Computed values

Ga2SnTe [I-42d, no. 122], temperature: 800 | PET-MAD, by classical dynamics at 300 K | αL(300 K) from MD with a universal MLIP 10.4 ppm/°C